At the r2SCAN+D4 level, C9H5N (P-1) (at 2 GPa) shows a directional harmonic mean hole mass ⟨1/mh*⟩⁻¹ of 2.932 m_e.

According to PBEsol, Ba2AuP (R-3m) (remark: doubtful) has a directional harmonic mean hole mass ⟨1/mh*⟩⁻¹ of 1.902 m_e.

According to r2SCAN+SOC, Li3YAs2 (P-3m1) has a directional harmonic mean hole mass ⟨1/mh*⟩⁻¹ of 0.275 m_e.

At the AK13 level, CaSnC4N4S4 (C2) (remark: doubtful) shows a directional harmonic mean hole mass ⟨1/mh*⟩⁻¹ of 1.934 m_e.